First-principles data

1. NiPdPt₄ (space group P4/mmm, tetragonal): DFT (r2SCAN) avg. Bader charge (Ni) 0.49 e, avg. Bader charge (Pd) 0.14 e, avg. Bader charge (Pt) -0.16 e
2. Mg₃Ru₃Al₂B₁₆ (space group P6̄2m, hexagonal): r2SCAN+rVV10 D_calc 4.58 g/cm^3, E_compound − E_competing phases 47 meV atom⁻¹, E_coh per atom 5.81 eV atom⁻¹, density of states at the Fermi energy 0.20 per eV per atom
3. LiAlB₁₄ (space group Imma, orthorhombic), conduction-band electrons: r2SCAN+SOC thermoelectric power at 900 K and a carrier density of 1e+18 cm⁻³ -598 μV K⁻¹, thermoelectric power at 900 K and a carrier density of 1e+19 cm⁻³ -401 μV K⁻¹, thermoelectric power at 900 K and a carrier density of 1e+20 cm⁻³ -211 μV K⁻¹, thermoelectric power at 900 K and a carrier density of 1e+21 cm⁻³ -67 μV K⁻¹
4. La₂YPt₂ (space group P4/mbm, tetragonal): DFT (r2SCAN) V_zz(La) 7.20 ×10²¹ V/m², EFG asymmetry parameter η at the La site 0.97, magnitude of the La quadrupole coupling constant 35.8 MHz, max. NQR freq. (La) 6.90 MHz, V_zz(Y) 5.51 ×10²¹ V/m², EFG asymmetry parameter η at the Y site 0.00
5. Ga₂Hf₂O₇ (space group C2/m, monoclinic): v2-sregTM hole effective mass (harmonic mean over directions) 1.764 m₀
6. Hf₄Si₂GeZn (space group P6̄m2, hexagonal): PET-MAD-S 1.6 (machine-learned potential) stiffness matrix element C44 78.05 GPa, ν_VRH 0.338, aggregate compressional wave velocity V_P 4.076 km s⁻¹, polycrystalline transverse sound velocity 2.016 km s⁻¹, Debye temperature from elastic constants 250.1 K
7. Mg₂Rh₂Zn (space group P4/mbm, tetragonal): DFT (r2SCAN) ħω_p 2.90 eV, v_F,rms 3.88 ×10⁵ m/s, figure of merit ρ_0λ 27.1 ×10⁻¹⁶ Ω m², plasma frequency along the direction where it is lowest 2.16 eV, max. plasma freq. 3.98 eV, resistivity × MFP along the best axis 16.2 ×10⁻¹⁶ Ω m²
8. AgGaO₂ (space group I4̄2d, tetragonal): PET-OMAD-S (machine-learned potential) lowest ω_opt(Γ) (< 0 if imaginary) 56.65 cm⁻¹